- NaK₂As (F4̄3m, no. 216): r2SCAN meta-GGA cell volume (16 atoms) 456.5 Å³
- Nb₂CSi (P6₃/mmc, no. 194): mBEEF cell volume 109.2 Å³, number of atoms in the cell 8, volume per atom 13.65 Å³
- Sr3BiN (P63/mmc): r²SCAN+rVV10 cell volume 290.9 Å³, number of formula units Z 2, volume per atom 29.09 Å³
- LiZnVO₄ (lithium zinc vanadate) (Cmcm, no. 63): r2SCAN meta-GGA cell volume (Z = 4) 313.9 Å³
- O3-ScNaO₂: DFT (PBEsol) cell volume (hexagonal axes) 139.2 Å³, number of formula units Z 3, volume per atom 11.60 Å³
- SnSi7 (Amm2): r2SCAN meta-GGA cell volume 347.7 Å³, number of formula units Z 2
- Zn2MoO4(SeO3) (P21): optB86b-vdW cell volume (22 atoms) 306.9 Å³
- RuAg (P6̄m2, no. 187): DFT (PBEsol) cell volume 29.85 Å³, number of formula units Z 1, volume per atom 14.93 Å³